First-principles data

formula & symmetry & functional & result \\
\hline
Zr$_4$HfWN$_6$ & #12 & r2SCAN meta-GGA & cell volume V (Z = 2) 321.7 Å³ \\
In$_3$Al$_2$AsN$_2$P$_2$ & #8 & PET-OMAD-S (machine-learned potential) & cell volume V (20 atoms) 381.5 Å³ \\
PbZrO$_4$ & #65 & r2SCAN meta-GGA & cell volume V (12 atoms) 161.6 Å³; volume per atom 13.47 Å³ \\
LiZnN & F-43m & PET-OMat-S+D3(BJ) (machine-learned potential) & cell volume V (12 atoms) 114.3 Å³ \\
AgAl$_3$ & #129 & PET-OMAD-S (machine-learned potential) & cell volume V 129.3 Å³; number of atoms in the cell 8 \\
KMg$_4$SbBi$_2$ & #123 & TM & cell volume V 241.4 Å³; number of atoms in the cell 8 \\
sulfurous dichloride (SOCl$_2$) & #14 & r2SCAN+D3(BJ) & cell volume V (Z = 4) 368.7 Å³ \\
Sc2Se3 & Fddd & r2SCAN meta-GGA & cell volume V 1940 Å³; number of atoms in the cell 80 \\